Q: What does r²SCAN+rVV10 give for K2ZnSe2 [Ibam]?
A: The cell volume (20 atoms) is 574.2 Å³.

Q: What does r²SCAN+rVV10 give for Ge4S7O [Cm]?
A: The cell volume is 456.8 Å³ and the number of formula units Z is 2.